DFT results

When HfRu(100) grown on TiAlN₂(001) [rock salt (100)] is calculated with r2SCAN+rVV10, the interfacial work of separation is 3.57 J/m^2, the d_min (film–substrate) is 2.25 Å and the contact potential difference Φ(HfRu) − Φ(TiAlN₂) is 2.43 eV.

We ran r2SCAN+rVV10 on LiF(100) grown on NiO(100) and found that its interfacial work of separation is 1.58 J/m^2, its d_min (film–substrate) is 2.03 Å and its interface dipole barrier is -1.03 eV.

We ran r2SCAN+rVV10 on a Sb(0001)/lithium metasilicate-structured Li₂SiO₃(100) stack (remark: this method failed a lab check: a work of adhesion's change between two substrates) and found that its interfacial work of separation is 0.240 J/m^2, its interfacial work of adhesion (bounded above by 2γ of the metal) is 0.244 J/m^2 and its angle of contact is 101 °.

We ran r2SCAN+rVV10 on Pt(110) grown on Bi₂O₂Se(103) (remark: this method failed a lab check: work of separation) and found that its interfacial work of separation is 1.95 J/m^2.

When Zr(0001) grown on KN₃(101), fit 2 is calculated with r2SCAN+rVV10 (remark: this method failed a lab check: work of separation), the interfacial work of separation is 2.60 J/m^2.

When Na(110) grown on Ti₂GaN(0001), fit 2 is calculated with r2SCAN+rVV10, the interfacial work of separation is 1.48 J/m^2, the d_min (film–substrate) is 2.99 Å and the contact potential difference Φ(Na) − Φ(Ti₂GaN) is -1.93 eV.

When Ta₃N₅(110) grown on MgAl₂O₄(111) is calculated with r2SCAN+rVV10, the interfacial work of separation is 2.36 J/m^2, the d_min (film–substrate) is 1.80 Å and the interface dipole barrier is 3.29 eV.

We ran r2SCAN+rVV10 on RbH(100) grown on ZnGa₂O₄(100) and found that its interfacial work of separation is 1.02 J/m^2.

We ran r2SCAN+rVV10 on R-3c LaAlO3(10-14) on P-43m Cu3VS4(110) and found that its interfacial work of separation is 1.03 J/m^2, its d_min (film–substrate) is 1.94 Å and its interface dipole barrier is 0.302 eV.

When P63mc CdSe(10-10) on R3m Sb2TeSe2(0001) is calculated with r2SCAN+rVV10, the interfacial work of separation is 0.31 J/m^2 and the d_min (film–substrate) is 3.19 Å.

We ran r2SCAN+rVV10 on C2/c SnNb2O6(100) on P63/mmc MoS2(0001) and found that its interfacial work of separation is 0.223 J/m^2, its d_min (film–substrate) is 3.42 Å and its interface dipole barrier is -0.196 eV.

When YGa₂(0001) grown on ferroelectric orthorhombic ZrO₂(100) is calculated with r2SCAN+rVV10 (remark: this method failed a lab check: work of separation), the interfacial work of separation is 2.18 J/m^2.

When P63/mmc Tm(10-11) on Fm-3m Cs2GeF6(111), fit 4 is calculated with r2SCAN+rVV10 (remark: this method failed a lab check: work of separation), the interfacial work of separation is 0.794 J/m^2.

When PtCoO₂(0001) grown on Sr₂GeSe₄(010) is calculated with r2SCAN+rVV10 (remark: this method failed a lab check: work of separation), the interfacial work of separation is 2.43 J/m^2.

We ran r2SCAN+rVV10 on I4/mmm Mn2Au(001) on Pm-3m Sr3SnO(100) and found that its interfacial work of separation is 1.95 J/m^2, its d_min (film–substrate) is 2.78 Å and its contact potential difference Φ(Mn₂Au) − Φ(Sr₃SnO) is 1.69 eV.

We ran r2SCAN+rVV10 on Co₂FeAl(110) grown on CaF₂(110), fit 2 (remark: this method failed a lab check: work of separation) and found that its interfacial work of separation is 0.853 J/m^2.

We ran r2SCAN+rVV10 on LaN(100) grown on GaP(110) and found that its interfacial work of separation is 0.966 J/m^2, its d_min (film–substrate) is 1.99 Å and its interface dipole barrier is -2.29 eV.

We ran r2SCAN+rVV10 on Im-3m W(100) on Fm-3m LiF(100) (remark: this method failed a lab check: work of separation) and found that its interfacial work of separation is 0.444 J/m^2.

We ran r2SCAN+rVV10 on BaSrTi₂O₆(110) [perovskite (100)] grown on Si(100) and found that its interfacial work of separation is 1.58 J/m^2 and its d_min (film–substrate) is 1.71 Å.

When TaBO₄(100) grown on CuInS₂(101) is calculated with r2SCAN+rVV10, the interfacial work of separation is 0.604 J/m^2, the d_min (film–substrate) is 2.20 Å and the interface dipole barrier is -0.000796 eV.

We ran r2SCAN+rVV10 on CaSe(100) grown on LaOS(201) and found that its interfacial work of separation is 0.752 J/m^2, its d_min (film–substrate) is 2.24 Å and its interface dipole barrier is -0.0849 eV.

We ran r2SCAN+rVV10 on Fd-3m Si(111) on F-43m GaN(111)A, fit 2 and found that its interfacial work of separation is 3.62 J/m^2, its d_min (film–substrate) is 1.71 Å and its interface dipole barrier is -1.34 eV.

When Fm-3m Ni(100) on P213 PdGa(100) is calculated with r2SCAN+rVV10, the interfacial work of separation is 3.80 J/m^2, the d_min (film–substrate) is 2.35 Å and the contact potential difference Φ(Ni) − Φ(PdGa) is 0.51 eV.

We ran r2SCAN+rVV10 on MoP(101̄0) grown on PrCd(110) and found that its interfacial work of separation is 2.86 J/m^2, its d_min (film–substrate) is 2.77 Å and its contact potential difference Φ(MoP) − Φ(PrCd) is 2.00 eV.

When CdZnTe₂(112) [zincblende (110)] grown on KSmS₂(101̄4) is calculated with r2SCAN+rVV10, the interfacial work of separation is 0.41 J/m^2, the d_min (film–substrate) is 2.60 Å and the interface dipole barrier is 1.00 eV.

When a Rh(001)/cubic perovskite-structured KMgF₃(110) stack is calculated with r2SCAN+rVV10 (remark: this method failed a lab check: a work of adhesion's change between two substrates), the interfacial work of separation is 0.71 J/m^2, the interfacial work of adhesion (bounded above by 2γ of the metal) is 0.71 J/m^2 and the angle of contact is 140 °.

We ran r2SCAN+rVV10 on NdAlO₃(112̄0) grown on YFeO₃(100) and found that its interfacial work of separation is 2.99 J/m^2, its d_min (film–substrate) is 1.86 Å and its interface dipole barrier is 0.426 eV.

When InP(110) grown on RbH(100), fit 3 is calculated with r2SCAN+rVV10, the interfacial work of separation is 0.630 J/m^2, the d_min (film–substrate) is 1.85 Å and the interface dipole barrier is 2.99 eV.

When RbBr(100) grown on IrF₃(101̄4), fit 2 is calculated with r2SCAN+rVV10, the interfacial work of separation is 1.15 J/m^2, the d_min (film–substrate) is 2.45 Å and the interface dipole barrier is -3.48 eV.

When P-6m2 WC(10-10) on I4/mcm SrS2(112) is calculated with r2SCAN+rVV10 (remark: this method failed a lab check: work of separation), the interfacial work of separation is 1.43 J/m^2.

We ran r2SCAN+rVV10 on YPd₃(110) grown on ScPd₃(110), fit 3 and found that its interfacial work of separation is 4.24 J/m^2, its d_min (film–substrate) is 2.78 Å and its contact potential difference Φ(YPd₃) − Φ(ScPd₃) is 0.686 eV.

We ran r2SCAN+rVV10 on Rh(100) grown on RbNdO₂(101̄4) (remark: this method failed a lab check: work of separation) and found that its interfacial work of separation is 1.24 J/m^2.